First-principles data

Crystal	Symmetry	Method	Result
lutetium hafnate	Cm	HSE06	conventional cell volume 545.6 Å³; number of formula units Z 4
CdZnMgGe3As6	P1	r2SCAN	volume of the unit cell (12 atoms) 289.9 Å³
Al6CoLa	P4/mmm	PBEsol	unit cell volume (8 atoms) 146.0 Å³
TiZrBa2O6	Fm-3m	rigid-ion Morse (force field)	cell volume 548.4 Å³; number of formula units Z 4
V2CAs MAX phase	-	OFR2	cell volume 93.52 Å³; number of formula units Z 2
Pd2Rh2Co	I4/mmm	r2SCAN	volume of the conventional unit cell 139.1 Å³; number of formula units Z 2
AlGaNP	Pmm2	optB88-vdW	unit cell volume 61.83 Å³; number of formula units Z 1
CuBO2	I-42d	r2SCAN+U	unit cell volume 128.8 Å³; number of formula units Z 4
CHfSiO6	P1	PET-OMat-S+D3(BJ) (machine-learned potential)	conventional cell volume 107.6 Å³; number of atoms in the cell 9
GaLa2Ge2	C2/m	r2SCAN	unit cell volume (Z = 4) 506.2 Å³; volume per atom 25.31 Å³
Sc3AlO6	R3	SevenNet-0 (machine-learned potential)	unit cell volume (hexagonal axes) 332.2 Å³; number of formula units Z 3
Zr3AgAu5Al3	Imm2	PET-OMat-S (machine-learned potential)	cell volume 440.9 Å³; number of atoms in the cell 24; volume per atom 18.37 Å³
hexagonal niobium disilicide	-	PBE	volume of the conventional unit cell (9 atoms) 132.7 Å³
pyrite-type nickel disulphide	-	r2SCAN, at 300 K with vibrations	conventional cell volume (Z = 4) 187.1 Å³
AlW5Ta6	Immm	MACE-MPA-0 (machine-learned potential)	volume of the conventional unit cell (Z = 2) 405.8 Å³
MgHg2S2Se	I-4m2	PBE+D3(BJ)	volume of the conventional unit cell 308.7 Å³; number of formula units Z 2